{"formula": "orthorhombic yttrium magnesium gallium germanide (YMg2GaGe2)", "sg": "Pmc21, orthorhombic", "xc": "r2SCAN meta-GGA", "Y-site Vzz [×10²¹ V/m²]": 2.50, "EFG asymmetry (Y)": 0.78, "Ga-site Vzz [×10²¹ V/m²]": 4.08, "EFG asymmetry (Ga)": 0.22, "magnitude of the Ga quadrupole coupling constant [MHz]": 16.9, "highest zero-field quadrupole resonance frequency of the Ga nuclei [MHz]": 8.50}
{"formula": "Ca3Al3Si2TaO14", "sg": "P321", "xc": "HSE06 hybrid DFT", "formation enthalpy [eV atom⁻¹]": -3.15}
{"formula": "monoclinic strontium vanadium fluoride (SrVF5)", "sg": "C2/c, monoclinic", "xc": "r²SCAN+U and HSE06", "ion-clamped dielectric constant": 2.09, "ε_ionic": 3.85, "refraction index": 1.44, "birefringence": 0.037, "reflectivity below the band gap": 0.033, "optical polarizability [Å³ per formula unit]": 7.15}
{"formula": "(1 0 0)-oriented tetragonal intermetallic V2MnRu surface", "sg": "P4/mmm, tetragonal", "case": "top layer half a plane of V, then MnRu", "xc": "r2SCAN meta-GGA", "on-site magnetic moment μ of the outermost V atoms [μ_B]": 2.17, "on-site magnetic moment μ of the outermost Ru atoms [μ_B]": 0.77}